DFT results

crystal, space group, method, remark, result
CrBe3O6, No. 113, r2SCAN+rVV10, -, magnetic moment 0.00 μB per formula unit
SrBi2O6, P-31m, rev-vdW-DF2, -, total magnetic moment 0.00 μB per formula unit
MnCu4S4, No. 121, DFT-r2SCAN, -, magnetic moment 3.00 μB/formula unit
PaInO4, No. 91, DFT-r2SCAN, -, magnetic moment per formula unit 0.00 μB
Nb5Sr5O17, No. 58, DFT-r2SCAN, -, total magnetic moment 0.00 μB per formula unit
diuranium pentoxide (U2O5), No. 12, r2SCAN+U, -, net moment 0.00 μB per formula unit
Pt2TlS3, No. 164, DFT-r2SCAN, -, magnetic moment 0.00 μB/formula unit
3R-tungsten disulfide, -, vdW-DF-cx, -, total spin moment per formula unit 0.00 μB
CoLiKF4, No. 173, DFT-r2SCAN, another spin order may be lower, net magnetic moment 3.00 μB per formula unit
RuPd2F8, No. 12, DFT-r2SCAN, -, total spin moment 0.00 μB per formula unit
GaSi3C3N, No. 6, r2SCANh, -, total spin moment 0.00 μB/formula unit
VZr2Se6, P-3m1, r2SCAN+rVV10, another spin order may be lower, net magnetic moment 1.11 μB/formula unit
BeIrLu, No. 194, DFT-PBEsol, -, magnetic moment per formula unit 0.00 μB
Ti5Ta3N8, Im-3m, DFT-r2SCAN, -, net magnetic moment 0.00 μB per formula unit
Ni9PtFeMn, No. 99, DFT-PBEsol, another spin order may be lower, total spin moment per formula unit 11.97 μB
RuTiO4, No. 65, DFT (LDA), other calculations of this phase find no net moment, net moment 0.84 μB/formula unit
lead carbonate (PbCO3), No. 198, DFT-r2SCAN, -, magnetic moment 0.00 μB per formula unit
Mn2PdAu2, I4/mmm, DFT-r2SCAN, -, net moment 0.00 μB/formula unit
MoCeO4Cl, No. 7, r2SCAN+rVV10, in its own antiferromagnetic order, total spin moment 0.00 μB/formula unit
KZn8GaAl10S24, P1, DFT-HSE06, -, magnetic moment 0.00 μB per formula unit
Ba3SiI2, Fddd, r2SCAN+rVV10, -, total magnetic moment 0.00 μB/formula unit
Co2NiNb, No. 123, DFT (LDA), -, net moment 0.29 μB per formula unit
ReNbS4, No. 187, DFT (LDA), -, magnetic moment 0.00 μB per formula unit
CaCrP2O8, No. 12, r2SCAN+U, -, total spin moment 2.00 μB/formula unit